DFT (r2SCAN) gives Sc2CrFeSi2C (space group Cm) a single-crystal elastic constant C46 of -0.2 GPa.

DFT (r2SCAN) predicts that orthorhombic SrLaPd2In4 (space group No. 38) has a single-crystal elastic constant C11 of 92.2 GPa, a single-crystal elastic constant C12 of 65.9 GPa, a single-crystal elastic constant C13 of 41.4 GPa, a single-crystal elastic constant C22 of 114 GPa, a single-crystal elastic constant C23 of 53.5 GPa and a single-crystal elastic constant C33 of 76.3 GPa.